r2SCAN meta-GGA gives a random substitutional alloy of LaGa<sub>0.5</sub>Cu<sub>0.5</sub>O<sub>3</sub> (space group R-3c, #167) (remark: The cell didn't keep the structure that is given, since the atoms of one kind of site moved 0.19 Å together, so its values are those of a distorted form) a volume of 12 Å³ per atom.
r2SCAN meta-GGA predicts that Sc<sub>3</sub>Hf<sub>5</sub>N<sub>8</sub> (space group R-3m, #166) has a volume of 11 Å³ per atom.